Simulation summary

When the zirconium vanadium oxide ZrVO4 (C2/m, #12) (at a temperature of 600 K) is calculated with r2SCAN+U, the κ_L along a is 3.2 W m⁻¹ K⁻¹, the lattice thermal conductivity along [010] is 3.7 W m⁻¹ K⁻¹ and the c-axis lattice thermal conductivity is 2.7 W m⁻¹ K⁻¹.
We ran r2SCAN with hybrid band edges on Al2Ba2O5 on top of Ge (remark: a learned potential made the glass; this method failed its lab check) and found that its conduction band offset (CBO, Al2Ba2O5 relative to Ge) is 2.662 eV and its valence band offset (VBO, hole barrier) is 2.274 eV.
When the calcium lanthanum sulfide CaLa5S6 (C2/m, #12) is calculated with r2SCAN+rVV10, the formation energy from the elements is -2.44 eV per atom.
When Rh2IrAl8 (Cm) is calculated with DFT-r2SCAN, the plasma frequency ω_p is 4.21 eV, the rms Fermi velocity ⟨v_F²⟩^(1/2) is 5.86 ×10⁵ m/s, the product of electrical resistivity ρ and carrier mean free path λ is 17.6 ×10⁻¹⁶ Ω m², the lowest Drude plasma frequency is 2.96 eV, the largest principal plasma frequency is 5.67 eV and the resistivity–mean free path product along the best axis is 10.5 ×10⁻¹⁶ Ω m².
When K3CePr2Se6 (C2/m) is calculated with r2SCAN+rVV10 (remark: 4f levels left out), the energy above hull (E_hull) is 0.0 meV per atom, the density is 4.52 g/cm^3 and the total magnetization excluding the 4f moments of praseodymium is 1 μB per formula unit.
We ran DFT-r2SCAN on the calcium indium tin oxide CaIn2SnO6 (R3, #146) (at a temperature of 600 K) and found that its κ_L along a is 5.0 W m⁻¹ K⁻¹, its lattice thermal conductivity along [010] is 5.0 W m⁻¹ K⁻¹ and its c-axis lattice thermal conductivity is 4.6 W m⁻¹ K⁻¹.
We ran PET-OMat-S (machine-learned potential) on Ge4N8SiSn (I-4, #82) and found that its formation energy from the elements is -0.11 eV per atom.
We ran DFT-r2SCAN on Pb5S2Se3 (R3m) and found that its electron effective mass is 0.43 m0.
We ran HSE06 with spin-orbit coupling on the potassium copper niobium selenide KCu2NbSe4 (Ama2, #40) and found that its HSE06 spin splitting at the conduction band minimum is 1 meV, its HSE06 band gap including spin-orbit coupling is 2.26 eV, its HSE06 spin splitting at the valence band maximum is 0.000 meV, its linear spin-splitting coefficient at the valence band maximum (HSE06) is 0.04 eV Å, its difference between the minimum direct gap and the fundamental gap (HSE06+SOC) is 0.01 eV and its valley splitting Δ_v of the valence band edge at the HSE06 level is 0.000 meV.
We ran DFT-r2SCAN on N3SiTi4 (P63/mmc, #194) and found that its calculated VBM–CBM gap is 0.00 eV.
We ran DFT-HSE06 on the indium titanium oxide In2Ti2O7 (C2/m, #12) and found that its calculated VBM–CBM gap is 4.86 eV.
We ran DFT-r2SCAN on the lutetium copper oxide Lu2CuO4 (I4/mmm, #139) and found that its elastic constant C11 is 343 GPa, its elastic constant C12 is 199 GPa, its elastic constant C13 is 55.8 GPa, its elastic constant C33 is 288 GPa, its elastic constant C44 is 19.8 GPa and its elastic constant C66 is 168 GPa.
When RuO2 (101) (P42/mnm) on top of GeO2 (101) (P42/mnm) is calculated with r2SCAN+rVV10 (remark: this method failed a lab check: work of separation), the interface separation energy is 3.79 J/m^2.
When the (10-11) surface of Sn5Te6 (R-3m) (ending in Te over Te, Sn and Sn and, on the other side, ending in Te over Te, Sn and Te) is calculated with r2SCAN+rVV10, the mean surface excess energy per unit area is 0.48 J/m^2 and the isotropic part of the mean tensile surface stress is 0.5 N/m.
We ran HISS on the Sr-Rh-Zn-In compound SrRhZnIn (R3m, #160) and found that its average DOS within approximately ±0.4 eV of the Fermi level is 0.429 states/eV per atom.
When Cs4SSe (P4/mmm, #123) is calculated with DFT-PBEsol, the compression modulus is 15 GPa.